compound	symmetry	method	theoretical E_gap [eV]
C6H4O4N2·H2O	P-1, No. 2	DFT-HSE06	3.85